1. MgGa2SiN4 (I-42m): r2SCAN meta-GGA net spin moment 0.00 Bohr magnetons per atom
2. NdW2O7 (I4/mmm): r2SCAN meta-GGA (remark: 4f moments left out) net spin moment 0.00 Bohr magnetons per atom